crystal	symmetry	theory	remark	result
TmSc(BO3)2	R-3	harmonic phonons in HSE06 (as a correction to r2SCAN's)	-	S_vib (298 K, HSE06) 154 J/(mol K); harmonic vibrational specific heat Cv at T = 298 K calculated with HSE06 158 J/(mol K); HSE06 ratio of the top to the bottom of the first phonon gap (1 if gapless) 1.05; ω_max(Γ) (HSE06, no LO-TO splitting) 1264 cm⁻¹; wavenumber of the largest imaginary mode at the HSE06 level (written as negative, 0 if absent) 0 cm⁻¹; lowest ω_opt(Γ) from HSE06 (< 0 if imaginary) 134 cm⁻¹
PtAuZn	#38	DFT (r2SCAN)	-	E_above_hull 83 meV per atom; E_coh 3.86 eV per atom; DOS at the Fermi level 0.18 per eV per atom; bare Sommerfeld coefficient 1.26 mJ/(mol K²); calculated density 16.45 g/cm³; spin-orbit-corrected formation energy per atom -0.329 eV per atom
Ca2MnGa3	#194	DFT (r2SCAN)	-	E_above_hull 18 meV per atom; E_coh 3.12 eV per atom; DOS at the Fermi level 0.31 per eV per atom; bare Sommerfeld coefficient 4.32 mJ/(mol K²); calculated density 4.73 g/cm³
Mo3Pt5	#123	PBEsol+DMFT	-	γ 15.344 mJ/(mol K²)
MnNi3	#59	DFT (r2SCAN)	-	E_above_hull 72 meV per atom; E_coh 4.43 eV per atom; DOS at the Fermi level 0.74 per eV per atom; bare Sommerfeld coefficient 6.96 mJ/(mol K²); calculated density 8.52 g/cm³
La8CoNi2	#12	DFT (r2SCAN)	-	E_above_hull 39 meV per atom; E_coh 4.24 eV per atom; DOS at the Fermi level 0.92 per eV per atom; bare Sommerfeld coefficient 23.8 mJ/(mol K²); calculated density 6.28 g/cm³
Ni2BiSbAs2	#4	PBEsol+DMFT	-	γ 5.160 mJ/(mol K²)
Sr2Ag7	R-3m	DFT (r2SCAN)	-	E_above_hull 22 meV per atom; E_coh 2.83 eV per atom; DOS at the Fermi level 0.48 per eV per atom; bare Sommerfeld coefficient 10.26 mJ/(mol K²); calculated density 7.68 g/cm³
amorphous aluminum barium lanthanum silicon oxide (Ba/(Al+Ba+La+Si) = 0.3, La/(Al+Ba+La+Si) = 0.28, Si/(Al+Ba+La+Si) = 0.08)	-	r2SCAN+rVV10	a learned potential made the glass	vibrational entropy at 300 K 2.77 k_B per atom; zero-point energy 66.2 meV per atom
BaNi2Ge	#59	DFT (r2SCAN)	-	CV at 50 K 36.8 J/(mol K); CV at 100 K 68.8 J/(mol K); CV at 200 K 89.6 J/(mol K); CV at 298 K 94.8 J/(mol K); CV at 600 K 98.4 J/(mol K); CV at 1000 K 99.2 J/(mol K)
NbSbO4	#9	a learned potential, harmonic, on a structure that the potential relaxed and DFT didn't	-	MLIP ratio of the top to the bottom of the first phonon gap (1 if gapless) 1.02; ZPE (MLIP) 67.5 meV per atom; MLIP vibrational entropy S_vib at 298 K 124.2 J/(mol K)
MoNi2	#63	DFT (r2SCAN)	-	E_above_hull 2 meV per atom; E_coh 5.03 eV per atom; DOS at the Fermi level 0.49 per eV per atom; bare Sommerfeld coefficient 3.48 mJ/(mol K²); calculated density 9.83 g/cm³